When SnS in P21/m is calculated with LDA, the conventional cell volume is 91.32 Å³, the number of atoms in the cell is 4 and the volume per atom is 22.83 Å³.
When SrMg$_{2}$ in Cmcm, No. 63 is calculated with PBE, the conventional cell volume (12 atoms) is 385.5 Å³ and the volume per atom is 32.13 Å³.
We ran r²SCAN+U on NaMnZr2F11 in C2/m and found that its conventional cell volume is 442.2 Å³, its number of atoms in the cell is 30 and its volume per atom is 14.74 Å³.
When palmierite-type Ba$_{3}$Nb$_{2}$O$_{8}$ in R$\bar{3}$m, No. 166 is calculated with PBEsol, the conventional cell volume (hexagonal axes) is 662.3 Å³ and the number of atoms in the cell is 39.
When Cd$_{3}$Zn$_{3}$S$_{2}$Se$_{4}$ in P3m1, No. 156 is calculated with PBEsol, the conventional cell volume (12 atoms) is 289.7 Å³.
When MgYZnGe$_{2}$ in P3m1, No. 156 is calculated with r2SCAN, the conventional cell volume (Z = 1) is 107.4 Å³.
When Ti$_{2}$CN in R$\bar{3}$m, No. 166 is calculated with MACE-MPA-0 (machine-learned potential), the conventional cell volume (hexagonal axes) is 117.7 Å³ and the number of atoms in the cell is 12.
When Cs$_{3}$RbCa$_{4}$As$_{2}$Sb$_{2}$ in I4mm, No. 107 is calculated with r²SCAN+SOC, the conventional cell volume is 955.6 Å³ and the number of atoms in the cell is 24.
We ran r²SCAN+rVV10 on GeGa$_{2}$O$_{4}$ in Ama2, No. 40 and found that its conventional cell volume is 402.1 Å³ and its number of formula units Z is 4.
When Sr$_{2}$ZrTiO$_{6}$ in Pmm2, No. 25 is calculated with MACE-MPA-0 (machine-learned potential), the conventional cell volume is 138.0 Å³ and the number of atoms in the cell is 10.
When Li5CuO3 in P3m1 is calculated with r²SCAN+U, the conventional cell volume is 76.77 Å³ and the number of formula units Z is 1.
When Pt8GeSi7 in Cm is calculated with PBEsol, the conventional cell volume (32 atoms) is 481.7 Å³.
We ran r2SCAN on YSc2Ga3N6 in Cm and found that its conventional cell volume (Z = 2) is 270.7 Å³ and its volume per atom is 11.28 Å³.
We ran MACE-MPA-0 (machine-learned potential) on CoSn$_{2}$ in I4/mcm, No. 140 and found that its conventional cell volume is 222.8 Å³ and its number of atoms in the cell is 12.
When EuSe$_{2}$ in I4/mcm, No. 140 is calculated with PBE, the conventional cell volume (Z = 4) is 313.6 Å³ and the volume per atom is 26.13 Å³.
When MgIn$_{2}$SnO$_{6}$ in P$\bar{3}$m1, No. 164 is calculated with rev-vdW-DF2, the conventional cell volume is 130.7 Å³ and the number of formula units Z is 1.